DFT results

Calculations on LuVO3 perovskite with r2SCAN+U shifted to the HSE06 gap yield a calculated energy difference ΔE (absorption onset minus band gap) of 0.02 eV, a direct absorption edge (α = 10 μm⁻¹) of 2.99 eV, a 589 nm absorption coefficient due to k-conserving transitions of 0.00 per μm and a photovoltaic efficiency limit of a 0.5 μm film from direct optical transitions of 12.1 %.
With r2SCAN+rVV10 shifted to the HSE06 gap, we obtain for Sr3GeS4 in Pmm2 a calculated energy difference ΔE (absorption onset minus band gap) of 0.04 eV, a direct absorption edge (α = 10 μm⁻¹) of 1.91 eV, a 589 nm absorption coefficient due to k-conserving transitions of 8.0 per μm and a photovoltaic efficiency limit of a 0.5 μm film from direct optical transitions of 25.2 %.
With r2SCAN+rVV10 shifted to the HSE06 gap, we obtain for Zn2TcBr8 in C2/m a calculated energy difference ΔE (absorption onset minus band gap) of 0.16 eV, a direct absorption edge (α = 10 μm⁻¹) of 2.36 eV, a 589 nm absorption coefficient due to k-conserving transitions of 0.32 per μm and a photovoltaic efficiency limit of a 0.5 μm film from direct optical transitions of 18.3 %.
With r2SCAN+U+rVV10 shifted to the HSE06 gap, we obtain for KMoCl5 in C2/c a calculated energy difference ΔE (absorption onset minus band gap) of 0.04 eV, a direct absorption edge (α = 10 μm⁻¹) of 2.60 eV, a 589 nm absorption coefficient due to k-conserving transitions of 1.4 per μm and a photovoltaic efficiency limit of a 0.5 μm film from direct optical transitions of 23.9 %.
With r2SCAN+U shifted to the HSE06 gap, we obtain for titanous fluoride (TiF3) in C2/c a calculated energy difference ΔE (absorption onset minus band gap) of 0.33 eV, a direct absorption edge (α = 10 μm⁻¹) of 3.24 eV, a 589 nm absorption coefficient due to k-conserving transitions of 0.00 per μm and a photovoltaic efficiency limit of a 0.5 μm film from direct optical transitions of 4.7 %.
Calculations on Bi4FeS7 in C2/m with r2SCAN shifted to the HSE06 gap yield a calculated energy difference ΔE (absorption onset minus band gap) of 0.28 eV, a direct absorption edge (α = 10 μm⁻¹) of 2.71 eV, a 589 nm absorption coefficient due to k-conserving transitions of 1.6 per μm and a photovoltaic efficiency limit of a 0.5 μm film from direct optical transitions of 18.9 %.
With r2SCAN+rVV10 shifted to the HSE06 gap, we obtain for Sr2SbH in P4/nmm a calculated energy difference ΔE (absorption onset minus band gap) of 0.32 eV, a direct absorption edge (α = 10 μm⁻¹) of 2.58 eV, a 589 nm absorption coefficient due to k-conserving transitions of 4.3 per μm and a photovoltaic efficiency limit of a 0.5 μm film from direct optical transitions of 21.0 %.
Calculations on ordered Cs0.5K0.5TiBr4 in P-1 with r2SCAN+U+rVV10 shifted to the HSE06 gap yield a calculated energy difference ΔE (absorption onset minus band gap) of 0.16 eV, a direct absorption edge (α = 10 μm⁻¹) of 4.35 eV, a 589 nm absorption coefficient due to k-conserving transitions of 0.00 per μm and a photovoltaic efficiency limit of a 0.5 μm film from direct optical transitions of 4.5 %.
Calculations on NaEuPS4 in P21/m with r2SCAN shifted to the HSE06 gap yield a calculated energy difference ΔE (absorption onset minus band gap) of 0.12 eV, a direct absorption edge (α = 10 μm⁻¹) of 5.30 eV, a 589 nm absorption coefficient due to k-conserving transitions of 0.00 per μm and a photovoltaic efficiency limit of a 0.5 μm film from direct optical transitions of 17.6 %.
Calculations on LiAg2PuO4 in P2/m with r2SCAN shifted to the HSE06 gap yield a calculated energy difference ΔE (absorption onset minus band gap) of 0.54 eV, a direct absorption edge (α = 10 μm⁻¹) of 3.41 eV, a 589 nm absorption coefficient due to k-conserving transitions of 0.00 per μm and a photovoltaic efficiency limit of a 0.5 μm film from direct optical transitions of 4.7 %.
Calculations on C16H12BrN3S in P-1 with r2SCAN+rVV10 shifted to the HSE06 gap yield a calculated energy difference ΔE (absorption onset minus band gap) of 0.10 eV, a direct absorption edge (α = 10 μm⁻¹) of 1.83 eV and a photovoltaic efficiency limit of a 0.5 μm film from direct optical transitions of 21.6 %.
With r2SCAN+rVV10 shifted to the HSE06 gap, we obtain for GdI4 in C2/m a calculated energy difference ΔE (absorption onset minus band gap) of 0.03 eV, a direct absorption edge (α = 10 μm⁻¹) of 3.75 eV, a 589 nm absorption coefficient due to k-conserving transitions of 0.00 per μm and a photovoltaic efficiency limit of a 0.5 μm film from direct optical transitions of 9.0 %.
With r2SCAN shifted to the HSE06 gap, we obtain for TlPuVO6 in C2 a calculated energy difference ΔE (absorption onset minus band gap) of 0.12 eV, a direct absorption edge (α = 10 μm⁻¹) of 3.81 eV, a 589 nm absorption coefficient due to k-conserving transitions of 0.00 per μm and a photovoltaic efficiency limit of a 0.5 μm film from direct optical transitions of 6.4 %.
With r2SCAN+rVV10 shifted to the HSE06 gap, we obtain for SrAg2SnSe2S2 in C2 a calculated energy difference ΔE (absorption onset minus band gap) of 1.25 eV, a direct absorption edge (α = 10 μm⁻¹) of 2.74 eV, a 589 nm absorption coefficient due to k-conserving transitions of 1.1 per μm and a photovoltaic efficiency limit of a 0.5 μm film from direct optical transitions of 7.9 %.
With r2SCAN shifted to the HSE06 gap, we obtain for Ca2ZnP2 in Cmc21 a calculated energy difference ΔE (absorption onset minus band gap) of 0.43 eV, a direct absorption edge (α = 10 μm⁻¹) of 2.83 eV, a 589 nm absorption coefficient due to k-conserving transitions of 0.57 per μm and a photovoltaic efficiency limit of a 0.5 μm film from direct optical transitions of 15.5 %.
With r2SCAN+U shifted to the HSE06 gap, we obtain for CaFeTeO6 in P312 a calculated energy difference ΔE (absorption onset minus band gap) of 0.15 eV, a direct absorption edge (α = 10 μm⁻¹) of 2.00 eV, a 589 nm absorption coefficient due to k-conserving transitions of 15 per μm and a photovoltaic efficiency limit of a 0.5 μm film from direct optical transitions of 19.1 %.
Calculations on Cu3Sb(PO4)4 in Pm with r2SCAN shifted to the HSE06 gap yield a calculated energy difference ΔE (absorption onset minus band gap) of 0.02 eV, a direct absorption edge (α = 10 μm⁻¹) of 1.39 eV, a 589 nm absorption coefficient due to k-conserving transitions of 16 per μm and a photovoltaic efficiency limit of a 0.5 μm film from direct optical transitions of 33.0 %.
With r2SCAN shifted to the HSE06 gap, we obtain for Ba2Cu2CmNbO8 in P4/mmm a calculated energy difference ΔE (absorption onset minus band gap) of 0.05 eV, a direct absorption edge (α = 10 μm⁻¹) of 2.46 eV, a 589 nm absorption coefficient due to k-conserving transitions of 0.93 per μm and a photovoltaic efficiency limit of a 0.5 μm film from direct optical transitions of 19.9 %.
With r2SCAN+U shifted to the HSE06 gap, we obtain for CrV(PO4)2 in P1 a calculated energy difference ΔE (absorption onset minus band gap) of 0.05 eV, a direct absorption edge (α = 10 μm⁻¹) of 3.89 eV, a 589 nm absorption coefficient due to k-conserving transitions of 0.00 per μm and a photovoltaic efficiency limit of a 0.5 μm film from direct optical transitions of 10.9 %.
With r2SCAN+rVV10 shifted to the HSE06 gap, we obtain for CsGeBr2F in Cm a calculated energy difference ΔE (absorption onset minus band gap) of 0.02 eV, a direct absorption edge (α = 10 μm⁻¹) of 2.91 eV, a 589 nm absorption coefficient due to k-conserving transitions of 0.00 per μm and a photovoltaic efficiency limit of a 0.5 μm film from direct optical transitions of 10.3 %.
Calculations on xieite (ferrous chromite) with r2SCAN+U shifted to the HSE06 gap yield a calculated energy difference ΔE (absorption onset minus band gap) of 0.63 eV, a direct absorption edge (α = 10 μm⁻¹) of 3.92 eV, a 589 nm absorption coefficient due to k-conserving transitions of 0.00 per μm and a photovoltaic efficiency limit of a 0.5 μm film from direct optical transitions of 3.1 %.
Calculations on RbPu2O7 in Imma with r2SCAN shifted to the HSE06 gap yield a calculated energy difference ΔE (absorption onset minus band gap) of 0.39 eV, a direct absorption edge (α = 10 μm⁻¹) of 2.89 eV, a 589 nm absorption coefficient due to k-conserving transitions of 0.00 per μm and a photovoltaic efficiency limit of a 0.5 μm film from direct optical transitions of 10.6 %.
Calculations on CaPaWO6 in P-31c with r2SCAN shifted to the HSE06 gap yield a calculated energy difference ΔE (absorption onset minus band gap) of 0.04 eV, a direct absorption edge (α = 10 μm⁻¹) of 1.64 eV, a 589 nm absorption coefficient due to k-conserving transitions of 2.3 per μm and a photovoltaic efficiency limit of a 0.5 μm film from direct optical transitions of 27.4 %.
Calculations on Sr2Hf3S8 in C2/m with r2SCAN+rVV10 shifted to the HSE06 gap yield a calculated energy difference ΔE (absorption onset minus band gap) of 0.19 eV, a direct absorption edge (α = 10 μm⁻¹) of 3.36 eV, a 589 nm absorption coefficient due to k-conserving transitions of 0.00 per μm and a photovoltaic efficiency limit of a 0.5 μm film from direct optical transitions of 7.3 %.
Calculations on RaLa2ZnS5 in I4/mcm with r2SCAN+rVV10 shifted to the HSE06 gap yield a calculated energy difference ΔE (absorption onset minus band gap) of 0.83 eV, a direct absorption edge (α = 10 μm⁻¹) of 3.58 eV, a 589 nm absorption coefficient due to k-conserving transitions of 0.00 per μm and a photovoltaic efficiency limit of a 0.5 μm film from direct optical transitions of 4.8 %.
Calculations on CeCuOS in P4/nmm with r2SCAN shifted to the HSE06 gap yield a calculated energy difference ΔE (absorption onset minus band gap) of 0.01 eV, a direct absorption edge (α = 10 μm⁻¹) of 3.17 eV, a 589 nm absorption coefficient due to k-conserving transitions of 0.00 per μm and a photovoltaic efficiency limit of a 0.5 μm film from direct optical transitions of 11.6 %.
With r2SCAN shifted to the HSE06 gap, we obtain for chalcopyrite silver gallium diselenide a calculated energy difference ΔE (absorption onset minus band gap) of 0.16 eV, a direct absorption edge (α = 10 μm⁻¹) of 2.72 eV, a 589 nm absorption coefficient due to k-conserving transitions of 5.1 per μm and a photovoltaic efficiency limit of a 0.5 μm film from direct optical transitions of 28.5 %.
With r2SCAN shifted to the HSE06 gap + SOC, we obtain for BaAgBiS3 in P21/m a calculated energy difference ΔE (absorption onset minus band gap) of 0.44 eV, a direct absorption edge (α = 10 μm⁻¹) of 2.49 eV, a 589 nm absorption coefficient due to k-conserving transitions of 3.3 per μm and a photovoltaic efficiency limit of a 0.5 μm film from direct optical transitions of 21.3 %.
Calculations on In2SnSe5 in P1 with r2SCAN+rVV10 shifted to the HSE06 gap yield a calculated energy difference ΔE (absorption onset minus band gap) of 0.10 eV, a direct absorption edge (α = 10 μm⁻¹) of 2.59 eV, a 589 nm absorption coefficient due to k-conserving transitions of 2.8 per μm and a photovoltaic efficiency limit of a 0.5 μm film from direct optical transitions of 24.4 %.
With r2SCAN shifted to the HSE06 gap, we obtain for Sr10CuRu4O20 in I4/m a calculated energy difference ΔE (absorption onset minus band gap) of 0.11 eV, a direct absorption edge (α = 10 μm⁻¹) of 1.13 eV, a 589 nm absorption coefficient due to k-conserving transitions of 19 per μm and a photovoltaic efficiency limit of a 0.5 μm film from direct optical transitions of 24.4 %.
With r2SCAN shifted to the HSE06 gap + SOC, we obtain for Li3Mg5GeBi3 in R3m a calculated energy difference ΔE (absorption onset minus band gap) of 0.45 eV, a direct absorption edge (α = 10 μm⁻¹) of 1.93 eV, a 589 nm absorption coefficient due to k-conserving transitions of 15 per μm and a photovoltaic efficiency limit of a 0.5 μm film from direct optical transitions of 10.4 %.
With r2SCAN+rVV10 shifted to the HSE06 gap, we obtain for K2AcScTe4 in P2/m a calculated energy difference ΔE (absorption onset minus band gap) of 0.50 eV, a direct absorption edge (α = 10 μm⁻¹) of 2.61 eV, a 589 nm absorption coefficient due to k-conserving transitions of 0.18 per μm and a photovoltaic efficiency limit of a 0.5 μm film from direct optical transitions of 13.5 %.